DFT (LDA) predicts that TiBr$_{2}$ (P$\bar{3}$m1, No. 164) has a unit cell volume (3 atoms) of 63.65 Å³. DFT-PBEsol gives TiPdAgGa (F$\bar{4}$3m, No. 216) a unit cell volume of 243.5 Å³ and a number of atoms in the cell of 16. PBE+D3(BJ) gives TaNb3S8 (R3m) a unit cell volume (hexagonal axes) of 668.2 Å³ and a number of formula units Z of 3. r²SCAN+U gives Ag2NiMnO4 (P2/m) a unit cell volume (Z = 1) of 94.24 Å³ and a volume per atom of 11.78 Å³. DFT-r2SCAN gives Cd3ZnS4 (P3m1) a unit cell volume of 191.2 Å³ and a number of atoms in the cell of 8. r²SCAN+rVV10 predicts that BaRh$_{2}$Se$_{4}$ (Pmmn, No. 59) has a unit cell volume of 703.6 Å³ and a number of atoms in the cell of 28. SevenNet-0 (machine-learned potential) gives Al5PAsSb3 (R3m) a unit cell volume (hexagonal axes, 30 atoms) of 799.2 Å³ and a volume per atom of 26.64 Å³. DFT-r2SCAN gives Al$_{6}$S$_{2}$OSe$_{6}$ (Imm2, No. 44) a unit cell volume of 718.0 Å³, a number of formula units Z of 2 and a volume per atom of 23.93 Å³.